Computed values

We ran r²SCAN on ZrCoGe₂ (space group P4/nmm, No. 129) and found that its EFG Vzz (Zr) is -3.20 ×10²¹ V/m², its asymmetry parameter η of the Zr EFG tensor is 0.00, its absolute value of eQV_zz/h at the zirconium nucleus is 13.6 MHz, its highest nuclear quadrupole resonance frequency of zirconium is 4.09 MHz, its EFG Vzz (Co) is -0.71 ×10²¹ V/m² and its asymmetry parameter η of the Co EFG tensor is 0.00.
We ran r²SCAN on a Pd₄S(100) slab (space group P4̄2₁c, No. 114) (terminated by a half-occupied layer of S, with Pd beneath) and found that its isotropic surface stress f (tensile positive) is 1.1 N/m.
We ran HSE on Cu₂ZnSiSSe₃ (space group Cm, No. 8) and found that its softest optical mode frequency at q = 0 (negative if unstable) is 68.56 1/cm.
We ran r²SCAN on CaGe(PO₄)₂ (space group C2/c, No. 15) and found that its mean Ca Bader volume is 12.4 Å3, its mean Ge Bader volume is 5.8 Å3, its mean P Bader volume is 2.8 Å3 and its mean O Bader volume is 14.3 Å3.
Measurements on KClO4 (Pnma) find a density of 2.5298 g/cm³ (orthorhombic, 298 K). We ran r²SCAN on KClO4 (space group Pnma) and found that its hull distance is 28 meV atom⁻¹, its cohesive energy per atom is 2.99 eV per atom and its ρ is 2.57 g/cm^3.
We ran r²SCAN on Pb₄GeS₃Se₂ (space group I4mm, No. 107) and found that its ΔHf is -0.56 eV per atom.
We ran r²SCAN on YSc2SiC (space group P4/mmm) and found that its Y 4d orbital occupancy per atom is 2.2, its Sc 3d orbital occupancy per atom is 1.8, its Sc 3d-band center vs. EF (occupied states) is -2.40 eV, its Si 3p orbital occupancy per atom is 3.3, its Si 3p-band center vs. EF (occupied states) is -2.57 eV and its C 2p orbital occupancy per atom is 3.5.
When CsBaMoF₆ (space group Imma, No. 74) is calculated with r2SCAN+U, the magnetization is 0.19 T.